| compound | symmetry | method | remark | electronic thermal conductivity by Wiedemann Franz at 300 K [W/(m K)] | bulk over shear modulus | longitudinal sound speed [km/s] | transverse sound speed [km/s] | mean sound speed [km/s] | Debye temperature [K] | minimum lattice thermal conductivity [W/(m K)] |
|---|---|---|---|---|---|---|---|---|---|---|
| Ti4AlCN2 | P63/mmc | DFT-r2SCAN | metallic, and in good metals electrons carry most of the heat | 7.6 | 1.30 | 9.40 | 5.79 | 6.39 | 844 | 2.3 |
| CuAu2 | I4/mmm | DFT-r2SCAN | metallic, and in good metals electrons carry most of the heat | 210 | 5.66 | 3.42 | 1.29 | 1.47 | 175 | 0.54 |